Simulation summary

[r²SCAN] Hf2Ni6Al (space group P-3m1): field gradient Vzz (Hf) = 5.20 ×10²¹ V/m², field gradient's asymmetry (Hf) = 0.00, quadrupole coupling size (Hf) = 423 MHz, highest NQR line (Hf) = 90.7 MHz, field gradient Vzz (Ni) = -2.27 ×10²¹ V/m², field gradient's asymmetry (Ni) = 0.53
[r²SCAN] HgIr(PO4)2 (space group C2/m): field gradient Vzz (P) = -0.89 ×10²¹ V/m²
[r²SCAN] LaTeF (space group P-6m2): field gradient Vzz (La) = 8.48 ×10²¹ V/m², field gradient's asymmetry (La) = 0.00, quadrupole coupling size (La) = 42.2 MHz, highest NQR line (La) = 9.05 MHz, field gradient Vzz (Te) = 7.54 ×10²¹ V/m², field gradient's asymmetry (Te) = 0.00
[r2SCAN+U] cubic Cr3B7O13Br boracite: field gradient Vzz (Cr) = -3.94 ×10²¹ V/m², field gradient's asymmetry (Cr) = 0.00, quadrupole coupling size (Cr) = 14.3 MHz, highest NQR line (Cr) = 7.14 MHz, field gradient Vzz (Br) = -0.034 ×10²¹ V/m², field gradient's asymmetry (Br) = 0.00
[r2SCAN+U] CsMnO2 (space group C2/c): field gradient Vzz (Cs) = -9.76 ×10²¹ V/m², field gradient's asymmetry (Cs) = 0.14, quadrupole coupling size (Cs) = 0.810 MHz, highest NQR line (Cs) = 0.173 MHz, field gradient Vzz (Mn) = 12.5 ×10²¹ V/m², field gradient's asymmetry (Mn) = 0.24
[r2SCAN+rVV10] C7H12AgNO3S (space group C2): field gradient Vzz (Ag) = 12.9 ×10²¹ V/m², field gradient's asymmetry (Ag) = 0.73, field gradient Vzz (N) = -7.08 ×10²¹ V/m², field gradient's asymmetry (N) = 0.35, quadrupole coupling size (N) = 3.50 MHz, highest NQR line (N) = 2.94 MHz
[r2SCAN+rVV10] C12H14I2N2 (space group P2_1/c): field gradient Vzz (N) = -1.75 ×10²¹ V/m², field gradient's asymmetry (N) = 0.10, quadrupole coupling size (N) = 0.863 MHz, highest NQR line (N) = 0.670 MHz, field gradient Vzz (I) = -2.99 ×10²¹ V/m², field gradient's asymmetry (I) = 0.42
[r²SCAN] Ni5Cu (space group Cmmm): field gradient Vzz (Cu) = 0.66 ×10²¹ V/m², field gradient's asymmetry (Cu) = 0.85, quadrupole coupling size (Cu) = 3.54 MHz, highest NQR line (Cu) = 1.97 MHz
[r²SCAN] Ca3Pd4Bi2As2 (space group P-3m1): field gradient Vzz (Bi) = 24.0 ×10²¹ V/m², field gradient's asymmetry (Bi) = 0.00, quadrupole coupling size (Bi) = 245 MHz, highest NQR line (Bi) = 40.9 MHz, field gradient Vzz (As) = 2.15 ×10²¹ V/m², field gradient's asymmetry (As) = 0.00
[r²SCAN] AuCrS2 (space group R-3m): field gradient Vzz (Cr) = 1.45 ×10²¹ V/m², field gradient's asymmetry (Cr) = 0.00, quadrupole coupling size (Cr) = 5.25 MHz, highest NQR line (Cr) = 2.62 MHz, field gradient Vzz (S) = 5.72 ×10²¹ V/m², field gradient's asymmetry (S) = 0.00
[r²SCAN] ordered LaMg0.5Zn2.5 (space group Cmcm): field gradient Vzz (Mg) = 1.77 ×10²¹ V/m², field gradient's asymmetry (Mg) = 0.51, quadrupole coupling size (Mg) = 8.54 MHz, highest NQR line (Mg) = 2.45 MHz
[r²SCAN] Hf6N (space group P-31c): field gradient Vzz (Hf) = -21.5 ×10²¹ V/m², field gradient's asymmetry (Hf) = 0.30, quadrupole coupling size (Hf) = 1748 MHz, highest NQR line (Hf) = 371 MHz, field gradient Vzz (N) = -0.24 ×10²¹ V/m², field gradient's asymmetry (N) = 0.00
[r²SCAN] La2Cu2Al (space group P4/mbm): field gradient Vzz (La) = 4.42 ×10²¹ V/m², field gradient's asymmetry (La) = 0.47, quadrupole coupling size (La) = 22.0 MHz, highest NQR line (La) = 4.61 MHz, field gradient Vzz (Cu) = 6.65 ×10²¹ V/m², field gradient's asymmetry (Cu) = 0.16
[r²SCAN] LaCuSi3 (space group Cmmm): field gradient Vzz (La) = 1.91 ×10²¹ V/m², field gradient's asymmetry (La) = 0.78, quadrupole coupling size (La) = 9.50 MHz, highest NQR line (La) = 1.90 MHz, field gradient Vzz (Cu) = -0.87 ×10²¹ V/m², field gradient's asymmetry (Cu) = 0.55
[r²SCAN] Ca2ScPt3Ge4 (space group P-4m2): field gradient Vzz (Ca) = 1.35 ×10²¹ V/m², field gradient's asymmetry (Ca) = 0.37, quadrupole coupling size (Ca) = 1.33 MHz, highest NQR line (Ca) = 0.281 MHz, field gradient Vzz (Sc) = 0.91 ×10²¹ V/m², field gradient's asymmetry (Sc) = 0.00
[r2SCAN+rVV10] In3Sn3Se8 (space group R-3m): field gradient Vzz (Sn) = 2.30 ×10²¹ V/m², field gradient's asymmetry (Sn) = 0.57
[r²SCAN] Ti4PdZn5 (space group P4/mmm): field gradient Vzz (Pd) = -1.28 ×10²¹ V/m², field gradient's asymmetry (Pd) = 0.00, quadrupole coupling size (Pd) = 20.5 MHz, highest NQR line (Pd) = 6.14 MHz
[r2SCAN+rVV10] Ba7BiTe5 (space group Cmcm): field gradient Vzz (Bi) = -27.2 ×10²¹ V/m², field gradient's asymmetry (Bi) = 0.87, quadrupole coupling size (Bi) = 277 MHz, highest NQR line (Bi) = 43.3 MHz
[r2SCAN+rVV10] CsKHfSe3 (space group C2/c): field gradient Vzz (Cs) = -4.96 ×10²¹ V/m², field gradient's asymmetry (Cs) = 0.23, quadrupole coupling size (Cs) = 0.411 MHz, highest NQR line (Cs) = 0.088 MHz, field gradient Vzz (K) = 1.16 ×10²¹ V/m², field gradient's asymmetry (K) = 0.83
[r²SCAN] HfFe3Ge2 (space group P6_3/mmc): field gradient Vzz (Hf) = -13.1 ×10²¹ V/m², field gradient's asymmetry (Hf) = 0.00, quadrupole coupling size (Hf) = 1068 MHz, highest NQR line (Hf) = 229 MHz, field gradient Vzz (Ge) = 3.86 ×10²¹ V/m², field gradient's asymmetry (Ge) = 0.00
[r²SCAN] BaCe(PO4)2 (space group C2): field gradient Vzz (Ba) = -9.58 ×10²¹ V/m², field gradient's asymmetry (Ba) = 0.01, quadrupole coupling size (Ba) = 54.7 MHz, highest NQR line (Ba) = 27.3 MHz, field gradient Vzz (Ce) = -19.7 ×10²¹ V/m², field gradient's asymmetry (Ce) = 0.14
[r2SCAN+U+rVV10] Co4(C2O4)(PO4)2·2H2O (space group P2_1/c): field gradient Vzz (C) = 3.76 ×10²¹ V/m², field gradient's asymmetry (C) = 0.37, field gradient Vzz (P) = 2.15 ×10²¹ V/m², field gradient's asymmetry (P) = 0.79
[r²SCAN] Mg2Ag3Ga2 (space group Immm): field gradient Vzz (Mg) = -0.30 ×10²¹ V/m², field gradient's asymmetry (Mg) = 0.05, quadrupole coupling size (Mg) = 1.45 MHz, highest NQR line (Mg) = 0.434 MHz, field gradient Vzz (Ga) = 7.82 ×10²¹ V/m², field gradient's asymmetry (Ga) = 0.47
[r2SCAN+rVV10] Tl2GaBr3 (space group Immm): field gradient Vzz (Tl) = 1.96 ×10²¹ V/m², field gradient's asymmetry (Tl) = 0.46, field gradient Vzz (Ga) = 1.29 ×10²¹ V/m², field gradient's asymmetry (Ga) = 0.40, quadrupole coupling size (Ga) = 5.31 MHz, highest NQR line (Ga) = 2.73 MHz